{"compound": "Cu6AuSi", "space_group": "Amm2", "method": "r²SCAN", "elastic constant C11 [GPa]": 193, "elastic constant C12 [GPa]": 143, "elastic constant C13 [GPa]": 143, "elastic constant C22 [GPa]": 193, "elastic constant C23 [GPa]": 152, "elastic constant C33 [GPa]": 192}
{"compound": "V3CrSe6", "space_group": "P-1, triclinic", "method": "r²SCAN", "elastic constant C44 [GPa]": 40.8, "elastic constant C55 [GPa]": 40.7, "elastic constant C66 [GPa]": 40.8, "elastic constant C14 [GPa]": 1.5, "elastic constant C15 [GPa]": 3.4, "elastic constant C16 [GPa]": 3.6}
{"compound": "Pu(SeO3)2", "space_group": "P21/c", "method": "r²SCAN", "elastic constant C44 [GPa]": 34.5, "elastic constant C55 [GPa]": 22.3, "elastic constant C66 [GPa]": 29.9, "elastic constant C15 [GPa]": 7.5, "elastic constant C25 [GPa]": 10.6, "elastic constant C35 [GPa]": 4.1}
{"compound": "Rh5Mg2Si2Sb", "space_group": "P4/mbm, tetragonal", "method": "r²SCAN", "elastic constant C11 [GPa]": 244, "elastic constant C12 [GPa]": 95.3, "elastic constant C13 [GPa]": 135, "elastic constant C33 [GPa]": 290, "elastic constant C44 [GPa]": 79.2, "elastic constant C66 [GPa]": 87.5}
{"compound": "BaSiTe3", "space_group": "P-1", "method": "r2SCAN+rVV10", "elastic constant C11 [GPa]": 28.5, "elastic constant C12 [GPa]": 15.0, "elastic constant C13 [GPa]": 16.3, "elastic constant C22 [GPa]": 40.7, "elastic constant C23 [GPa]": 8.6, "elastic constant C33 [GPa]": 42.2}
{"compound": "NiSc2Ge2", "space_group": "C2/m, monoclinic", "method": "r²SCAN", "elastic constant C46 [GPa]": 7.1}
{"compound": "Ti2Pd2AlSb", "space_group": "I-42d", "method": "r²SCAN", "elastic constant C11 [GPa]": 188, "elastic constant C12 [GPa]": 106, "elastic constant C13 [GPa]": 103, "elastic constant C33 [GPa]": 184, "elastic constant C44 [GPa]": 68.3, "elastic constant C66 [GPa]": 66.5}
{"compound": "alpha-GaGeTe", "method": "r2SCAN+rVV10", "elastic constant C11 [GPa]": 98.4, "elastic constant C12 [GPa]": 25.3, "elastic constant C13 [GPa]": 10.6, "elastic constant C33 [GPa]": 40.4, "elastic constant C44 [GPa]": 13.5, "elastic constant C14 [GPa]": -1.4}
{"compound": "AlTi4AsN2", "space_group": "P-6m2, hexagonal", "method": "r²SCAN", "elastic constant C11 [GPa]": 291, "elastic constant C12 [GPa]": 95.2, "elastic constant C13 [GPa]": 113, "elastic constant C33 [GPa]": 326, "elastic constant C44 [GPa]": 144}
{"compound": "HfPd2Sb", "space_group": "P6_3/mmc, hexagonal", "method": "r²SCAN", "elastic constant C11 [GPa]": 224, "elastic constant C12 [GPa]": 164, "elastic constant C13 [GPa]": 110, "elastic constant C33 [GPa]": 184, "elastic constant C44 [GPa]": 42.2}
{"compound": "rocksalt TmN", "method": "r²SCAN", "elastic constant C11 [GPa]": 391, "elastic constant C12 [GPa]": 87.0, "elastic constant C44 [GPa]": 147}
{"compound": "Cu4MnSi2S7", "space_group": "C2", "method": "r2SCAN and PBEsol+U", "elastic constant C46 [GPa]": -1.2}